* Sc3AlO6 in R-3: r²SCAN strain ε of the best simple epitaxial fit to 4H-SiC(0001) 11.9 %